First-principles data

formula  space group  system  method  remark  result
monoclinic Zr$_{3}$BiTe  P2$_{1}$/m, No. 11  -  r²SCAN+rVV10  -  V$_{zz}$(Bi) 14.8 ×10²¹ V/m²; asymmetry parameter of the electric field gradient at Bi 0.50; absolute value of eQV_zz/h at the bismuth nucleus 152 MHz; highest-frequency Bi NQR line 24.7 MHz; V$_{zz}$(Te) 4.62 ×10²¹ V/m²; asymmetry parameter of the electric field gradient at Te 0.41
orthorhombic SrCu$_{7}$Zn$_{5}$  Imm2, No. 44  -  DFT (r2SCAN)  -  unscreened Drude ħω_p 5.66 eV; minimum unscreened plasma energy over polarizations 5.31 eV; lowest-energy plasmon 11.87 eV; LSPR quality factor −ε′/ε″ (λ = 633 nm) 1.5; solar absorptivity of the opaque material 24 %; light transmittance τ$_{v}$ of a 10 nm layer 33 %
trigonal LaCrTeO$_{6}$  P$\bar{3}$1c, No. 163  -  r²SCAN+U  -  O c-axis RMS displacement at 298 K 0.088 Å; 298 K rms displacement ⟨u_⊥c²⟩^(1/2) of oxygen atoms 0.083 Å
(110) tetragonal Ru$_{3}$CoNiAl$_{5}$ surface  P4mm, No. 99  8.3-Å-thick slab  hybrid DFT (HSE06)  doubtful: it includes the strain energy of another functional's geometry  γ$_{surf}$ 2.4 J/m²
RbSrBiBr6  P312  -  hybrid DFT (HSE06)  -  bulk modulus B$_{0}$ 10 GPa
film of Cu$_{3}$TaS$_{4}$(110) (P$\bar{4}$3m) on LaFeO$_{3}$(100) (Pnma)  -  -  r²SCAN+rVV10  -  shortest film–substrate distance 1.94 Å
tetragonal Ca$_{5}$Si$_{3}$  I4/mcm, No. 140  free holes  r²SCAN + SOC  The undoped crystal's own electrons and holes change the coefficient by 10 μV/K or more up to 10²¹ per cm³ at 300 K, up to 10²¹ at 600 K and up to 10²¹ at 900 K, and the second set's often at heavier doping and lower temperature too. Those values, of which some even have their sign reversed, hang on the overlap, and on giving electrons and holes the same relaxation time. r2SCAN can close a real gap. HSE06 gives these bands no gap  Seebeck coefficient α for a doping density of 1e+18/cm³ at 300 K 6 μV K⁻¹; Seebeck coefficient α for a doping density of 1e+19/cm³ at 300 K 7 μV K⁻¹; Seebeck coefficient α for a doping density of 1e+20/cm³ at 300 K 18 μV K⁻¹; Seebeck coefficient α for a doping density of 1e+21/cm³ at 300 K 56 μV K⁻¹
monoclinic Ca$_{3}$CoMnO$_{6}$  C2/c, No. 15  -  r²SCAN+U  -  absolute value of eQV_zz/h at the manganese nucleus 5.25 MHz; highest-frequency Mn NQR line 1.39 MHz
orthorhombic Ba$_{4}$AsPO  Cmcm, No. 63  free holes  r²SCAN + SOC  The undoped crystal's own electrons and holes change the coefficient by 10 μV/K or more up to 10¹⁸ per cm³ at 900 K, and the second set's often at heavier doping and lower temperature too. Those values hang on the gap, and on giving electrons and holes the same relaxation time. r2SCAN usually makes a gap too narrow. HSE06 gives these bands a gap of 1.19 eV  peak τ-scaled power factor σS²/τ at 300 K under the constraint abs(S) ≥ 100 μV K⁻¹ 12 ×10¹⁰ W/(m K² s)
I4/mmm In(001) on P6422 TaSi2(10-10)  -  -  r²SCAN+rVV10  -  ideal work of separation (W$_{sep}$) 2.06 J/m²; shortest film–substrate distance 2.86 Å; ΔΦ (film relative to the substrate) 0.0918 eV
monoclinic K$_{2}$CrO$_{3}$(SO$_{4}$)  P2$_{1}$/c, No. 14  -  hybrid DFT (HSE06)  -  calculated electronic band gap 4.0 eV
hexagonal SrAl$_{2}$P$_{2}$  P6$_{3}$/mmc, No. 194  -  DFT-PBEsol  -  volume 22 A^3/atom
tetragonal RhPt$_{12}$Cu$_{3}$  P4/mmm, No. 123  -  DFT (r2SCAN)  -  electron occupation of the 4d subshell per rhodium atom 8.2; Rh 4d-band center vs. E$_{F}$ (occupied states) -2.78 eV; electron occupation of the 5d subshell per platinum atom 9.0; Pt 5d-band center vs. E$_{F}$ (occupied states) -3.48 eV; electron occupation of the 3d subshell per copper atom 9.7; Cu 3d-band center vs. E$_{F}$ (occupied states) -2.28 eV
tetragonal RaAgSF  P4/nmm, No. 129  -  DFT-PBEsol  doubtful  static dielectric constant ε$_{0}$ 16
Nb2V3Si4  P21/c  -  DFT (r2SCAN)  -  net spin moment 0.0 μB per atom
Ni9AgAu2C3  P-3m1  -  optPBE-vdW  -  net spin moment 0.1 μB per atom